Simulation summary

Crystal & Symmetry & Functional & Remark & Result \\
\hline
Ti$_7$B$_{10}$C$_2$ & #187 & DFT (PBE) & - & cell volume (Z = 1) 169.3 Å³; volume per atom 8.910 Å³ \\
Li3Ti4O8 & Pmm2 & DFT (r2SCAN) & - & cell volume (Z = 1) 137.7 Å³ \\
Eu$_2$H$_3$Br & #164 & DFT (PBEsol) & - & cell volume 93.65 Å³; number of atoms in the cell 6 \\
WMo2Se2Te4 & P3m1 & rVV10 & - & volume of the unit cell 228.5 Å³; number of atoms in the cell 9; volume per atom 25.39 Å³ \\
CsBaF$_3$ & #15 & DFT (r2SCAN) & - & volume of the unit cell (40 atoms) 989.6 Å³ \\
La$_3$Y$_2$Au$_3$ & #71 & PET-OMAD-S (machine-learned potential) & - & volume of the unit cell 435.0 Å³; number of atoms in the cell 16 \\
Si16Sb8As30Te9 & P-3 & r2SCAN+rVV10 & - & conventional cell volume (Z = 1) 1675 Å³ \\
HfZr$_2$Al$_2$N$_5$ & #166 & vdW-DF-cx & - & conventional cell volume (hexagonal axes) 317.9 Å³; number of formula units Z 3; volume per atom 10.60 Å³ \\
Fe$_6$In$_2$Sn$_3$Pb & #44 & PET-OMat-S (machine-learned potential) & not the ground state & conventional cell volume 442.6 Å³; number of formula units Z 2 \\
WNi$_2$Si$_2$ & #139 & DFT (r2SCAN) & - & unit cell volume 122.5 Å³; number of formula units Z 2 \\
LiRuAl2 & Fm-3m & DFT (PBE) & - & unit-cell volume 219.2 Å³; number of formula units Z 4 \\
ordered Zn$_{0.25}$Cd$_{0.75}$S & #215 & TPSS & - & unit cell volume 195.7 Å³; number of atoms in the cell 8 \\